Simulation summary

Calculations on ErCuAl (space group P-62m) with DFT (r2SCAN) yield a bulk modulus of 93 GPa.